DFT results

r2SCAN+SOC run on BeSiAsP (space group Cc, monoclinic) finished: undoped Seebeck coefficient at 600 K = -114 μV/K, undoped Seebeck coefficient at 900 K = -50 μV/K
DFT (r2SCAN) run on alpha-diplatinum silicide finished: near-Fermi-level density of states (DOS, window half-width ≈ 0.2 eV) = 0.236 states/eV per atom, mean magnitude of the group velocity on the Fermi surface = 11.12 10⁵ m/s, Drude ħω_p (rms average over x, y and z) = 7.427 eV, bare in-plane plasma frequency ωp,ab = 6.201 eV, c-axis unscreened plasma energy = 9.411 eV, (ρλ)_avg over directions = 10.81 10⁻¹⁶ Ω m²
DFT (r2SCAN) run on Sr₂CuTeO₆ (strontium copper tellurate) (space group I4/m, tetragonal), neutral Sr vacancy, Sr-rich finished: formation energy without structural relaxation = 9.77 eV, change in total magnetic moment = 0.0 μB
DFT (r2SCAN) run on ScAlGe (scandium aluminum germanide) (space group Pnma, orthorhombic) finished: color coordinate L* = 77, a* (CIELAB colour) = 1, CIELAB yellow-blue coordinate b* = 0.00, chroma in the CIE L*a*b* colour space = 1
DFT (r2SCAN) run on ScPtCuZn (space group F-43m) finished: N(EF) including spin-orbit coupling = 0.47 per eV per atom, cohesion energy calculated with SO coupling = 4.28 eV/atom
DFT (LDA) run on MgPt6Al (space group P4/mmm) finished: enthalpy of formation = -0.7 eV/atom
r2SCAN+rVV10 run on LiCrP2S7 (space group C2) finished: me* = 5.50 m_e
DFT (r2SCAN) run on Pt-Cu-Al compound PtCuAl₃ (space group P3m1, trigonal), (112̄0)-oriented surface, 8.4 Å film finished: E_surf = 1.3 J/m²
DFT (r2SCAN) run on Sc-Rh-In compound Sc₄RhIn (space group P4/mmm, tetragonal) finished: near-Fermi-level density of states (DOS, window half-width ≈ 0.2 eV) = 0.481 states/eV per atom, electron spin polarization in an energy window around EF = 5.07 %, largest atomic spin magnetic moment = 0.566 μB
hybrid DFT (HSE06) run on SbO₅As (space group P2₁2₁2₁, orthorhombic), N at the O position, site 4a at 0.19 0.02 0.81 (remark: further charges may be stable) finished: acceptor ionization energy (0/-1) = 2.65 eV, (0/-1) defect level below the bottom of the conduction band = 1.32 eV
mBJ run on Sr2NiWO6 (space group I4/m), +2% uniaxial strain along [001] finished: total magnetic moment per atom = 0.2 μB per atom
DFT (r2SCAN) run on V-Pd-Bi compound VPd₁₅Bi₄ (space group P4/mmm, tetragonal) finished: V magnetic moment = 1.96 μB